## Mg₂CdZn₂Te₅ (magnesium cadmium zinc telluride) in I4̄m2, #119, electron transport
HSE06 + spin-orbit coupling results
900 K Seebeck coefficient when doped to 1e+18 carriers per cubic centimeter: -401 μV K⁻¹
900 K Seebeck coefficient when doped to 1e+19 carriers per cubic centimeter: -214 μV K⁻¹
900 K Seebeck coefficient when doped to 1e+20 carriers per cubic centimeter: -94 μV K⁻¹

## Cd₂Sn₂Sb₃As in C2, #5, hole carriers
r2SCAN + spin-orbit coupling results
remark: The undoped crystal's own electrons and holes change the coefficient by 10 μV/K or more up to 10¹⁹ per cm³ at 300 K, up to 10¹⁹ at 600 K and up to 10²⁰ at 900 K, and the second set's often at heavier doping and lower temperature too. Those values, of which some even have their sign reversed, hang on the gap, and on giving electrons and holes the same relaxation time. r2SCAN usually makes a gap too narrow. HSE06 gives these bands a gap of 0.04 eV
900 K Seebeck coefficient when doped to 1e+18 carriers per cubic centimeter: -82 μV K⁻¹
900 K Seebeck coefficient when doped to 1e+19 carriers per cubic centimeter: 1 μV K⁻¹
900 K Seebeck coefficient when doped to 1e+20 carriers per cubic centimeter: 179 μV K⁻¹
900 K Seebeck coefficient when doped to 1e+21 carriers per cubic centimeter: 85 μV K⁻¹

## Ba3MgTa2O9 in P-3m1
DFT (r2SCAN) results
∂Eg/∂p: 6.3 meV/GPa
theoretical slope of Eg versus the natural logarithm of volume: -0.92 eV
theoretical direct band gap deformation potential ∂Eg,dir/∂ln V: 0.08 eV
bulk modulus B: 146 GPa

## LaCuO3 in R-3c
DFT-PBEsol results
lowest zone-center optical phonon frequency (negative if imaginary): 51.94 1/cm